DFT results

Within PET-OMat, anharmonic (SCPH), on a structure that the potential relaxed and DFT didn't, Ba4Cu3Si20 in Pm-3n (temperature: 300) is found to have a lowest static frequency in the superlattice at 300 K by SCPH in a learned potential of 46 cm⁻¹, a static frequency of the softest mode that doubles the cell at 300 K by SCPH in a learned potential of 46 cm⁻¹, an anharmonicity σ, with zero-point motion, at 300 K by SCPH in a learned potential of 0.23, a vibrational free energy at 300 K by SCPH in a learned potential of 0.0 meV per atom and an anharmonicity σ, without zero-point motion, at 300 K by SCPH in a learned potential of 0.22.
KSiBO4 in F-43m (temperature: 300) was studied in PET-MAD, anharmonic (SCPH), on a structure that the potential relaxed and DFT didn't, where its lowest static frequency in the superlattice at 300 K by SCPH in a learned potential equals -60 cm⁻¹, its static frequency of the softest mode that doubles the cell at 300 K by SCPH in a learned potential equals -59 cm⁻¹, its anharmonicity σ at 300 K by SCPH in a learned potential equals 0.26 and its temperature from which it is stable by SCPH in a learned potential equals 790 K.
Within PET-OMAD, anharmonic (SCPH), on a structure that the potential relaxed and DFT didn't, BaNi2Ge in P6_3/mmc (temperature: 300) is found to have a lowest static frequency in the superlattice at 300 K by SCPH in a learned potential of 20 cm⁻¹, a static frequency of the softest mode that doubles the cell at 300 K by SCPH in a learned potential of 20 cm⁻¹, an anharmonicity σ, with zero-point motion, at 300 K by SCPH in a learned potential of 0.24, a vibrational free energy at 300 K by SCPH in a learned potential of -39.8 meV per atom and a temperature from which it is stable by SCPH in a learned potential of 0.0 K.
ThOTe in P4/nmm (temperature: 300) was studied in PET-MAD, anharmonic (SCPH), on a structure that the potential relaxed and DFT didn't, where its lowest static frequency in the superlattice at 300 K by SCPH in a learned potential equals 21 cm⁻¹, its static frequency of the softest mode that doubles the cell at 300 K by SCPH in a learned potential equals 23 cm⁻¹, its anharmonicity σ at 300 K by SCPH in a learned potential equals 0.21, its vibrational free energy at 300 K by SCPH in a learned potential equals -22.7 meV per atom and its temperature from which it is stable by SCPH in a learned potential equals 0.0 K.
Rb2LiScSb2 in P-4m2 (temperature: 300) was studied in PET-MAD, anharmonic (SCPH), on a structure that the potential relaxed and DFT didn't, where its lowest static frequency in the superlattice at 300 K by SCPH in a learned potential equals 24 cm⁻¹, its static frequency of the softest mode that doubles the cell at 300 K by SCPH in a learned potential equals 24 cm⁻¹, its static frequency of the lowest optical mode at Γ, if it's polar, at 300 K by SCPH in a learned potential equals 62 cm⁻¹, its anharmonicity σ at 300 K by SCPH in a learned potential equals 0.22, its vibrational free energy at 300 K by SCPH in a learned potential equals -47.1 meV per atom and its temperature from which it is stable by SCPH in a learned potential equals 0.0 K.
AgPb2SbTe4 in Cmmm (temperature: 300) was studied in PET-OMAD, anharmonic (SCPH) (on a structure that the potential relaxed and DFT didn't), where its lowest static frequency in the superlattice at 300 K by SCPH in a learned potential equals -29 cm⁻¹, its static frequency of the softest mode that doubles the cell at 300 K by SCPH in a learned potential equals -29 cm⁻¹, its static frequency of the lowest optical mode at Γ, if it's polar, at 300 K by SCPH in a learned potential equals 20 cm⁻¹ and its anharmonicity σ at 300 K by SCPH in a learned potential equals 0.51.
NaAg2BiCl6 in C2/m (temperature: 300) was studied in PET-OMAD, anharmonic (SCPH) (on a structure that the potential relaxed and DFT didn't), where its lowest static frequency in the superlattice at 300 K by SCPH in a learned potential equals 16 cm⁻¹, its static frequency of the softest mode that doubles the cell at 300 K by SCPH in a learned potential equals 19 cm⁻¹, its anharmonicity σ at 300 K by SCPH in a learned potential equals 0.46, its vibrational free energy at 300 K by SCPH in a learned potential equals -57.6 meV per atom and its temperature from which it is stable by SCPH in a learned potential equals 0.0 K.
CrB-type YSi (temperature: 300) was studied in PET-OMAD, anharmonic (SCPH), on a structure that the potential relaxed and DFT didn't, where its lowest static frequency in the superlattice at 300 K by SCPH in a learned potential equals 49 cm⁻¹, its static frequency of the softest mode that doubles the cell at 300 K by SCPH in a learned potential equals 77 cm⁻¹, its anharmonicity σ at 300 K by SCPH in a learned potential equals 0.17, its vibrational free energy at 300 K by SCPH in a learned potential equals -2.3 meV per atom and its temperature from which it is stable by SCPH in a learned potential equals 0.0 K.
Cs2Pt in P6_3/mmc (temperature: 300) was studied in PET-OMAD, anharmonic (SCPH) (on a structure that the potential relaxed and DFT didn't), where its lowest static frequency in the superlattice at 300 K by SCPH in a learned potential equals -11 cm⁻¹, its static frequency of the softest mode that doubles the cell at 300 K by SCPH in a learned potential equals -10 cm⁻¹ and its anharmonicity σ at 300 K by SCPH in a learned potential equals 0.64.
Within PET-OMAD, anharmonic (SCPH) (on a structure that the potential relaxed and DFT didn't), CsI in Fm-3m (temperature: 300) is found to have a lowest static frequency in the superlattice at 300 K by SCPH in a learned potential of 11 cm⁻¹, a static frequency of the softest mode that doubles the cell at 300 K by SCPH in a learned potential of 18 cm⁻¹, a static frequency of the lowest optical mode at Γ, if it's polar, at 300 K by SCPH in a learned potential of 52 cm⁻¹, an anharmonicity σ at 300 K by SCPH in a learned potential of 0.47, a vibrational free energy at 300 K by SCPH in a learned potential of -122.9 meV per atom and a temperature from which it is stable by SCPH in a learned potential of 0.0 K.
Th3ScPb3Bi in R3m (temperature: 300) was studied in PET-OMat, anharmonic (SCPH), on a structure that the potential relaxed and DFT didn't, where its lowest static frequency in the superlattice at 300 K by SCPH in a learned potential equals 21 cm⁻¹, its static frequency of the softest mode that doubles the cell at 300 K by SCPH in a learned potential equals 21 cm⁻¹, its anharmonicity σ, with zero-point motion, at 300 K by SCPH in a learned potential equals 0.21, its vibrational free energy at 300 K by SCPH in a learned potential equals -72.5 meV per atom and its temperature from which it is stable by SCPH in a learned potential equals 0.0 K.
Within PET-OMat, anharmonic (SCPH) (on a structure that the potential relaxed and DFT didn't), HgNiF6 in R-3 (temperature: 300) is found to have a lowest static frequency in the superlattice at 300 K by SCPH in a learned potential of 25 cm⁻¹, a static frequency of the softest mode that doubles the cell at 300 K by SCPH in a learned potential of 38 cm⁻¹, an anharmonicity σ at 300 K by SCPH in a learned potential of 0.32, a vibrational free energy at 300 K by SCPH in a learned potential of 7.2 meV per atom and a temperature from which it is stable by SCPH in a learned potential of 0.0 K.
Within PET-OMAD, anharmonic (SCPH) (on a structure that the potential relaxed and DFT didn't), CaSn2Ge2Te5 in C2/m (temperature: 300) is found to have a lowest static frequency in the superlattice at 300 K by SCPH in a learned potential of -12 cm⁻¹, a static frequency of the softest mode that doubles the cell at 300 K by SCPH in a learned potential of 11 cm⁻¹, a static frequency of the lowest optical mode at Γ, if it's polar, at 300 K by SCPH in a learned potential of -12 cm⁻¹, an anharmonicity σ at 300 K by SCPH in a learned potential of 0.40, a vibrational free energy at 300 K by SCPH in a learned potential of -70.3 meV per atom and a temperature from which it is stable by SCPH in a learned potential of 410 K.
LiRh6SiB3 in P-6m2 (temperature: 300) was studied in PET-OMAD, anharmonic (SCPH), on a structure that the potential relaxed and DFT didn't, where its lowest static frequency in the superlattice at 300 K by SCPH in a learned potential equals 50 cm⁻¹, its static frequency of the softest mode that doubles the cell at 300 K by SCPH in a learned potential equals 50 cm⁻¹, its anharmonicity σ at 300 K by SCPH in a learned potential equals 0.28, its vibrational free energy at 300 K by SCPH in a learned potential equals 17.4 meV per atom and its temperature from which it is stable by SCPH in a learned potential equals 0.0 K.
CdSc2S4 in Fd-3m (temperature: 300) was studied in PET-OMAD, anharmonic (SCPH), on a structure that the potential relaxed and DFT didn't, where its lowest static frequency in the superlattice at 300 K by SCPH in a learned potential equals 47 cm⁻¹, its static frequency of the softest mode that doubles the cell at 300 K by SCPH in a learned potential equals 47 cm⁻¹, its static frequency of the lowest optical mode at Γ, if it's polar, at 300 K by SCPH in a learned potential equals 79 cm⁻¹, its vibrational free energy at 300 K by SCPH in a learned potential equals -6.2 meV per atom and its temperature from which it is stable by SCPH in a learned potential equals 0.0 K.
HgSc2S4 in Fd-3m (temperature: 300) was studied in PET-OMat, anharmonic (SCPH), on a structure that the potential relaxed and DFT didn't, where its lowest static frequency in the superlattice at 300 K by SCPH in a learned potential equals 36 cm⁻¹, its static frequency of the softest mode that doubles the cell at 300 K by SCPH in a learned potential equals 36 cm⁻¹, its static frequency of the lowest optical mode at Γ, if it's polar, at 300 K by SCPH in a learned potential equals 51 cm⁻¹, its vibrational free energy at 300 K by SCPH in a learned potential equals -14.8 meV per atom and its temperature from which it is stable by SCPH in a learned potential equals 0.0 K.